Compound & Space group & Theory & Result \\
\hline
Ir$_2$Sc$_4$Si & R$\bar{3}$m & r²SCAN & Sc 3d contribution to N(E$_F$) in states per eV per Sc atom 0.51; Ir 5d contribution to N(E$_F$) in states per eV per Ir atom 0.10; Si 3p contribution to N(E$_F$) in states per eV per Si atom 0.059 \\
GaCo$_2$Lu$_6$ & Immm & r²SCAN & Lu 5d contribution to N(E$_F$) in states per eV per Lu atom 0.70; Lu 4f contribution to N(E$_F$) in states per eV per Lu atom 0.003; Co 3d contribution to N(E$_F$) in states per eV per Co atom 0.63; Ga 4s contribution to N(E$_F$) in states per eV per Ga atom 0.023; Ga 4p contribution to N(E$_F$) in states per eV per Ga atom 0.25 \\
Sn$_4$Mg & I4/mmm & r²SCAN & Sn 5s contribution to N(E$_F$) in states per eV per Sn atom 0.040; Sn 5p contribution to N(E$_F$) in states per eV per Sn atom 0.21 \\
RhZr$_2$Mg & P4mm & r²SCAN & Zr 4d contribution to N(E$_F$) in states per eV per Zr atom 0.49; Rh 4d contribution to N(E$_F$) in states per eV per Rh atom 0.16 \\
orthorhombic SnTi$_3$ & - & r²SCAN & Ti 3d contribution to N(E$_F$) in states per eV per Ti atom 0.67; Sn 5s contribution to N(E$_F$) in states per eV per Sn atom 0.004; Sn 5p contribution to N(E$_F$) in states per eV per Sn atom 0.078 \\
Ga$_3$Pt$_4$La$_2$Ge & P$\bar{4}$m2 & r²SCAN & Ge 4p contribution to N(E$_F$) in states per eV per Ge atom 0.23 \\
EuNi12B6 & R-3m & r²SCAN & Eu 5d contribution to N(E$_F$) in states per eV per Eu atom 0.26; Eu 4f contribution to N(E$_F$) in states per eV per Eu atom 1.83; Ni 3d contribution to N(E$_F$) in states per eV per Ni atom 0.49; B 2p contribution to N(E$_F$) in states per eV per B atom 0.26 \\
Zr3Ni6As5 & Pmmn & r²SCAN & Zr 4d contribution to N(E$_F$) in states per eV per Zr atom 0.77; Ni 3d contribution to N(E$_F$) in states per eV per Ni atom 0.50; As 4s contribution to N(E$_F$) in states per eV per As atom 0.017; As 4p contribution to N(E$_F$) in states per eV per As atom 0.20 \\